Simulation summary

Q: What does r²SCAN give for Ti2WSi2 [P4/mbm]?
A: The occupation n_3d per Ti atom is 3.0, the centre of gravity of the occupied Ti 3d states with respect to the Fermi energy is -2.32 eV, the occupation n_5d per W atom is 5.2, the centre of gravity of the occupied W 5d states with respect to the Fermi energy is -2.44 eV, the occupation n_3p per Si atom is 3.0 and the centre of gravity of the occupied Si 3p states with respect to the Fermi energy is -3.99 eV.

Q: What does r2SCAN+rVV10 give for PdRhTe4 [P2/m]?
A: The occupation n_4d per Pd atom is 9.1, the centre of gravity of the occupied Pd 4d states with respect to the Fermi energy is -3.71 eV, the occupation n_4d per Rh atom is 8.3, the centre of gravity of the occupied Rh 4d states with respect to the Fermi energy is -2.71 eV, the occupation n_5s per Te atom is 1.8 and the centre of gravity of the occupied Te 5s states with respect to the Fermi energy is -11.56 eV.

Task: estimate the r²SCAN result for SrTh(PO4)2 [C2].
Answer: occupation n_2p per O atom 5.0 and centroid of the occupied O 2p PDOS (E_VBM = 0) -2.45 eV

Task: estimate the r²SCAN result for Mg30ZnSnO32 [P4/mmm].
Answer: occupation n_3d per Zn atom 9.9, centroid of the occupied Zn 3d PDOS (E_VBM = 0) -7.04 eV, occupation n_5s per Sn atom 1.7, centroid of the occupied Sn 5s PDOS (E_VBM = 0) -4.78 eV, occupation n_5p per Sn atom 1.1 and centroid of the occupied Sn 5p PDOS (E_VBM = 0) -6.69 eV